Computed values

compound; symmetry; theory; result
SrPtO3; P6_322, no. 182; HSE06+BSE; lowest dipole-allowed exciton energy 3.264 eV
GaVBr4; C2/m; r²SCAN+U+rVV10; "convex hull distance ΔE_hull 97 meV/atom; crystallographic density D_x 4.28 g cm⁻³"
NbWS3Se; Pm, no. 6; optB88-vdW; DOS within ~0.4 eV of E_F 0.463 states/eV per atom
SrZrO2S; P4mm, no. 99; DFT-PBEsol; volume per atom 18.1 Å³/atom